First-principles data

CaTiNbIr2 in I-4m2 by DFT-r2SCAN -> shear modulus μ 47.4 GPa, Young's modulus (Y) 128 GPa, Poisson's ratio (μ) 0.36, density 9.38 g/cm^3, bulk modulus of elasticity 149 GPa, universal anisotropy factor A<sub>U</sub> 0.25